CoFe<sub>3</sub>Ga (Cm)
functional: r2SCAN+rVV10
conventional cell volume (Z = 4): 236.4 Å³

Sc2Ni2Sn (Cmmm)
functional: DFT-HSE06
unit cell volume: 172.9 Å³
number of formula units Z: 2

HfSc<sub>3</sub>Zn<sub>4</sub> (P4/mmm)
functional: DFT-HSE06
cell volume V: 149.0 Å³
number of formula units Z: 1
volume per atom: 18.62 Å³

GeHfSi<sub>3</sub>Zr<sub>3</sub> (Pm)
functional: DFT-r2SCAN
unit-cell volume: 142.0 Å³
number of formula units Z: 1
volume per atom: 17.75 Å³

InGe2P (Cm)
functional: r2SCAN+rVV10
conventional cell volume (Z = 4): 399.0 Å³

CdHg<sub>2</sub>MgTe<sub>4</sub> (Pm)
functional: DFT-r2SCAN
unit cell volume: 280.3 Å³
number of atoms in the cell: 8

S<sub>5</sub>Ti<sub>4</sub> (I4/m)
functional: GFN1-xTB (tight binding)
volume of the conventional unit cell: 310.3 Å³
number of atoms in the cell: 18

Ir2P3N (P21)
functional: N12
cell volume (12 atoms): 162.0 Å³

ordered Si<sub>0.5</sub>Sn<sub>0.5</sub> (P-6m2)
functional: GFN1-xTB (tight binding)
cell volume V: 109.0 Å³
number of atoms in the cell: 4
volume per atom: 27.26 Å³

Ag<sub>3</sub>RhY<sub>4</sub> (P4/mmm)
functional: DFT-r2SCAN
unit cell volume: 182.3 Å³
number of atoms in the cell: 8

half-Heusler NiSbSc
functional: PET-OMat-S (machine-learned potential)
cell volume (12 atoms): 227.4 Å³

HgMg<sub>2</sub>Te<sub>8</sub>Zn<sub>5</sub> (P3m1)
functional: DFT-r2SCAN
conventional cell volume (16 atoms): 490.5 Å³

BPt<sub>2</sub> (Pnnm)
functional: DFT-r2SCAN
cell volume V (Z = 2): 78.54 Å³

C<sub>5</sub>Ta<sub>5</sub>W<sub>2</sub> (P4/nmm)
functional: DFT-r2SCAN
volume of the unit cell (24 atoms): 287.0 Å³

Al<sub>2</sub>NP (P3m1)
functional: DFT-PBEsol
volume of the conventional unit cell (4 atoms): 59.77 Å³

CaSe3 (Pc)
functional: DFT-PBEsol
cell volume V (Z = 2): 198.2 Å³